First-principles data

When Sc2S3 (C2/c) is calculated with HSE06 + spin-orbit coupling, the intrinsic conductivity per unit relaxation time (σ/τ) at T = 900 K is 3.8e-05 ×10¹⁸ per Ω m s.